1. TiTa2NbC4 in P2/m: r2SCAN cell volume 87.63 Å³, number of formula units Z 1
2. Sc2MgRuC in P4/mmm: r2SCAN cell volume V 83.55 Å³, number of formula units Z 1
3. LiH2C5O4 in P-1: r2SCAN unit cell volume 251.8 Å³, number of atoms in the cell 24
4. hexagonal close-packed Y: PBEsol unit-cell volume (2 atoms) 62.35 Å³